DFT results

PBEsol predicts that Ti2N2O in I4/mmm (remark: doubtful: two programs disagree under PBEsol) has an average linear thermal expansion coefficient at room temperature of 1.482 10⁻⁶/K and a Grüneisen coefficient at a temperature of 300 K of 0.377.